Simulation summary

Compound  Symmetry  Theory  Remark  Result
Ga₂GeTe  No. 122  r²SCAN with spin–orbit coupling  The undoped crystal's own electrons and holes change the coefficient by 10 μV/K or more up to 10¹⁸ per cm³ at 900 K, and the second set's often at heavier doping and lower temperature too. Those values hang on the gap, and on giving electrons and holes the same relaxation time. r2SCAN usually makes a gap too narrow. HSE06 gives these bands a gap of 1.00 eV  intrinsic conductivity normalised by the relaxation time τ at 600 K 0.0058 ×10¹⁸ per Ω m s; intrinsic conductivity normalised by the relaxation time τ at 900 K 0.11 ×10¹⁸ per Ω m s
In₇Te₁₀  No. 155  HSE  -  ratio of a-axis electrical conductivity to relaxation time at 900 K without doping 0.00014 ×10¹⁸ per Ω m s; intrinsic c-axis conductivity normalised by the relaxation time τ at 900 K 0.00020 ×10¹⁸ per Ω m s
CuSi2P3  Cc  r²SCAN with spin–orbit coupling  The undoped crystal's own electrons and holes change the coefficient by 10 μV/K or more up to 10¹⁸ per cm³ at 600 K and up to 10¹⁹ at 900 K, and the second set's often at heavier doping and lower temperature too. Those values, of which some even have their sign reversed, hang on the gap, and on giving electrons and holes the same relaxation time. r2SCAN usually makes a gap too narrow. HSE06 gives these bands a gap of 0.98 eV  intrinsic conductivity normalised by the relaxation time τ at room temperature 0.00016 ×10¹⁸ per Ω m s; intrinsic conductivity normalised by the relaxation time τ at 600 K 0.069 ×10¹⁸ per Ω m s; intrinsic conductivity normalised by the relaxation time τ at 900 K 0.67 ×10¹⁸ per Ω m s
Sr₃TeSe₂  No. 164  r²SCAN with spin–orbit coupling  -  intrinsic conductivity normalised by the relaxation time τ at 900 K 4.1e-05 ×10¹⁸ per Ω m s
w-BAs  -  HSE06 with spin–orbit coupling  -  ratio of a-axis electrical conductivity to relaxation time at 900 K without doping 0.00027 ×10¹⁸ per Ω m s; intrinsic c-axis conductivity normalised by the relaxation time τ at 900 K 0.00010 ×10¹⁸ per Ω m s
NaCuZrS₃  No. 63  HSE06 with spin–orbit coupling  -  ratio of a-axis electrical conductivity to relaxation time at 900 K without doping 0.0052 ×10¹⁸ per Ω m s; σ_bb/τ at zero doping and T = 900 K 0.00012 ×10¹⁸ per Ω m s; intrinsic c-axis conductivity normalised by the relaxation time τ at 900 K 0.0011 ×10¹⁸ per Ω m s
K₃AuGe₄  No. 59  r²SCAN with spin–orbit coupling  The undoped crystal's own electrons and holes change the coefficient by 10 μV/K or more up to 10¹⁸ per cm³ at 900 K, and the second set's often at heavier doping and lower temperature too. Those values hang on the gap, and on giving electrons and holes the same relaxation time. r2SCAN usually makes a gap too narrow. HSE06 gives these bands a gap of 1.13 eV  intrinsic conductivity normalised by the relaxation time τ at 600 K 0.0024 ×10¹⁸ per Ω m s; intrinsic conductivity normalised by the relaxation time τ at 900 K 0.075 ×10¹⁸ per Ω m s
Ag₂CdGeTe₄  No. 82  HSE06 with spin–orbit coupling  -  intrinsic conductivity normalised by the relaxation time τ at 600 K 0.0065 ×10¹⁸ per Ω m s; intrinsic conductivity normalised by the relaxation time τ at 900 K 0.091 ×10¹⁸ per Ω m s
Sr2SnBiP  P21/m  r²SCAN with spin–orbit coupling  The undoped crystal's own electrons and holes change the coefficient by 10 μV/K or more up to 10¹⁹ per cm³ at 600 K and up to 10²⁰ at 900 K, and the second set's often at heavier doping and lower temperature too. Those values, of which some even have their sign reversed, hang on the gap, and on giving electrons and holes the same relaxation time. r2SCAN usually makes a gap too narrow. HSE06 gives these bands a gap of 0.40 eV  intrinsic conductivity normalised by the relaxation time τ at room temperature 0.0040 ×10¹⁸ per Ω m s; intrinsic conductivity normalised by the relaxation time τ at 600 K 0.23 ×10¹⁸ per Ω m s; intrinsic conductivity normalised by the relaxation time τ at 900 K 1.1 ×10¹⁸ per Ω m s
BaCu₂O₄  No. 88  r²SCAN with spin–orbit coupling  The undoped crystal's own electrons and holes change the coefficient by 10 μV/K or more up to 10¹⁸ per cm³ at 600 K and up to 10²⁰ at 900 K, and the second set's often at heavier doping and lower temperature too. Those values hang on the gap, and on giving electrons and holes the same relaxation time. r2SCAN usually makes a gap too narrow. HSE06 gives these bands a gap of 2.22 eV; The holes are so heavy that they may hop rather than move in bands, which the calculation assumes  ratio of a-axis electrical conductivity to relaxation time at 600 K without doping 0.0014 ×10¹⁸ per Ω m s; ratio of a-axis electrical conductivity to relaxation time at 900 K without doping 0.046 ×10¹⁸ per Ω m s; intrinsic c-axis conductivity normalised by the relaxation time τ at 600 K 0.0016 ×10¹⁸ per Ω m s; intrinsic c-axis conductivity normalised by the relaxation time τ at 900 K 0.055 ×10¹⁸ per Ω m s
chalcopyrite In₀.₅Al₀.₅As  -  HSE06 with spin–orbit coupling  -  intrinsic conductivity normalised by the relaxation time τ at 900 K 0.00023 ×10¹⁸ per Ω m s
Ag₃PO₄  No. 15  HSE06 with spin–orbit coupling  -  undoped electrical conductivity over relaxation time along the best-conducting direction at 900 K 0.00019 ×10¹⁸ per Ω m s; intrinsic conductivity per relaxation time σ/τ at 900 K along the second most conductive axis 0.00013 ×10¹⁸ per Ω m s; lowest principal conductivity over scattering time at 900 K without doping 9.1e-05 ×10¹⁸ per Ω m s